Simulation summary

1. LaTeF (P6₃/mmc), for T = 600 K: r²SCAN median phonon MFP for thermal transport 9.1 nm, thermal-conductivity-weighted median phonon group velocity 2.1 km/s, thermal-conductivity-weighted median phonon lifetime 5.0 ps
2. ZrSn₂ (P6₂22): r²SCAN avg. Bader charge (Zr) 1.25 e, avg. Bader charge (Sn) -0.63 e
3. Y₆Rh₅Au (Cmmm): r²SCAN absorption cross section per particle volume (C_abs/V) for a small sphere immersed in water, 400 to 700 nm 24 μm²/μm³, absorption cross section per particle volume (C_abs/V) for a small sphere immersed in water, 700 to 1350 nm 6.1 μm²/μm³
4. Ca₂IrAl₃ (P6₃/mmc): r²SCAN worst-axis ρ0λ 22.5 ×10⁻¹⁶ Ω m²